Formula & Theory & Result \\
\hline
Sr (0001)/BAs (110) interface & r2SCAN+rVV10 & shortest film–substrate distance 2.72 Å; interface dipole potential -2.25 eV \\
P-6m2 WN(10-10) on P-42m AgIn5Se8(001) & r2SCAN+rVV10 & shortest film–substrate distance 2.37 Å; interface dipole potential -0.00506 eV \\
ZrTe (10$\bar{1}$1)/cubic BN (110) interface & r2SCAN+rVV10 & shortest film–substrate distance 2.23 Å; interface dipole potential -1.51 eV \\
Pd (110)/GaP (110) interface & r2SCAN+rVV10 & shortest film–substrate distance 2.23 Å; interface dipole potential 0.02 eV \\
Pt$_{2}$Si (101)/Ba$_{2}$ZnBi$_{2}$ (110) interface & r2SCAN+rVV10 & shortest film–substrate distance 2.74 Å; interface dipole potential 2.77 eV \\
MgAu (100)/RuIn$_{3}$ (100) interface & r2SCAN+rVV10 & shortest film–substrate distance 2.71 Å; interface dipole potential 0.65 eV \\
Im-3m W(110) on C2/m Lu2Si2O7(110) & r2SCAN+rVV10 & shortest film–substrate distance 2.15 Å; interface dipole potential 1.56 eV \\
Ti$_{2}$AlN (10$\bar{1}$0)/CaTe (100) interface & r2SCAN+rVV10 & shortest film–substrate distance 2.81 Å; interface dipole potential 1.03 eV \\
Zr$_{2}$InN (0001)/Bi$_{2}$O$_{2}$Te (101) interface & r2SCAN+rVV10 & shortest film–substrate distance 2.05 Å \\
CaMg$_{2}$Bi$_{2}$ (0001)/ZnAl$_{2}$O$_{4}$ (100) interface & r2SCAN+rVV10 & shortest film–substrate distance 1.88 Å; interface dipole potential -1.17 eV \\
P4/mmm NbRu(111) on Pnma LaAsTe(001) & r2SCAN+rVV10 & shortest film–substrate distance 2.72 Å; interface dipole potential 0.73 eV \\
MoP (10$\bar{1}$0)/Cu$_{2}$MgSiS$_{4}$ (110) interface & r2SCAN+rVV10 & shortest film–substrate distance 2.25 Å; interface dipole potential 0.77 eV \\